Computed values

Compound & Space group & Method & Result \\
\hline
La$_{4}$In$_{3}$GaO$_{12}$ & P-1, #2 & HSE06 & unit cell volume 270.2 Å³; number of formula units Z 1; volume per atom 13.51 Å³ \\
PtRu$_{3}$GeSi$_{3}$ & Pm, #6 & PET-OMat-S (machine-learned potential) & volume of the unit cell 114.6 Å³; number of formula units Z 1; volume per atom 14.33 Å³ \\
hexagonal BaYTe2 & P63/mmc, no. 194 & PBEsol & unit cell volume (Z = 2) 268.4 Å³; volume per atom 33.55 Å³ \\
V$_{6}$O$_{11}$ & P-1, #2 & r2SCAN+U & cell volume (Z = 2) 344.1 Å³ \\
Zn2GeSiP4 & I-42m & PET-OMat-S (machine-learned potential) & volume of the conventional unit cell (16 atoms) 318.0 Å³; volume per atom 19.88 Å³ \\
CuZnScSe$_{3}$ & Cm, #8 & LDA & volume of the unit cell (Z = 2) 268.7 Å³ \\
Ti$_{3}$Te$_{2}$ & I4/mmm, #139 & rVV10 & conventional cell volume (10 atoms) 225.9 Å³; volume per atom 22.59 Å³ \\
MnGaSi & Pnma, #62 & MACE-MPA-0 (machine-learned potential) & unit-cell volume (12 atoms) 148.9 Å³; volume per atom 12.41 Å³ \\
TiAg & P4/nmm & PET-OMat-S (machine-learned potential) & cell volume 68.75 Å³; number of atoms in the cell 4; volume per atom 17.19 Å³ \\
Pu$_{3}$Br$_{7}$Cl & P3m1, #156 & r2SCAN+rVV10 & unit cell volume 391.2 Å³; number of atoms in the cell 11; volume per atom 35.56 Å³ \\
MgGd$_{3}$Ni$_{14}$ & R3m, #160 & PBE+U & volume of the unit cell (hexagonal axes, 54 atoms) 751.7 Å³; volume per atom 13.92 Å³ \\
Sr$_{2}$Y$_{2}$Au$_{2}$SeS$_{5}$ & Pm, #6 & PBEsol & volume of the conventional unit cell 278.7 Å³; number of atoms in the cell 12 \\
Ti$_{3}$Cu$_{4}$Ga$_{2}$ & P-62m, #189 & MACE-MPA-0 (machine-learned potential) & cell volume 131.0 Å³; number of atoms in the cell 9; volume per atom 14.56 Å³ \\
In2GaSb3 & Cc & PBE & volume of the unit cell 820.9 Å³; number of formula units Z 4 \\
LiSnSe2 & Cm & HSE06 & volume of the conventional unit cell (16 atoms) 429.4 Å³; volume per atom 26.84 Å³ \\
Cs26B2P6Te7 & P-3 & r2SCAN & unit cell volume (Z = 1) 1860 Å³ \\